DFT results

CuIrRu(110) (No. 129) (7.6 Å thick film) was studied in r2SCAN, where its work function φ equals 5.05 eV.
Within r2SCAN, the (100) surface of Ba2LaCu3O7 (Pmmm) (ending in Ba2LaO2 over Cu3O5) is found to have a work function φ of 1.30 eV.
Within r2SCAN, AuPd3Cr(110) (No. 15) (8.6 Å thick film) (remark: not the ground state) is found to have a work function φ of 4.83 eV.
Ir3Ge7(211) (No. 229) (terminated by 2 Ge, with Ir3Ge3 beneath) was studied in r2SCAN, where its work function φ equals 4.62 eV.
Within r2SCAN, a (021) slab of tungsten diphosphide (WP2) (No. 36) (terminated by a half layer of P, with P and P beneath) is found to have a work function φ of 5.54 eV.
A (11-20) slab of indium monobismuthide (InBi) (No. 187) (5.1 Å thick film) was studied in optPBE-vdW, where its work function φ equals 3.80 eV.
Within r2SCAN, RuCr2Sr6O12(001) (No. 12) (terminated by 3 O, with 3 Sr beneath) is found to have a work function φ of 2.90 eV.
MoZrN2(212) (No. 62) was studied in r2SCAN, where its work function φ equals 3.41 eV.
Ga4Pd6La(0001) (No. 187) (Pd3Ga3-terminated, with LaPd3Ga beneath) was studied in r2SCAN, where its work function φ equals 4.67 eV.
Within r2SCAN+rVV10, Cu5Sm4P7(102) (No. 121) is found to have a work function φ of 4.03 eV.
MoHfN(100) (No. 129) (9.5 Å thick film) was studied in PBEsol, where its work function φ equals 3.60 eV.
Within PBEsol, the (100) surface of ScZr2Ni2 (P4/mbm) (10.9 Å film) is found to have a work function φ of 3.90 eV.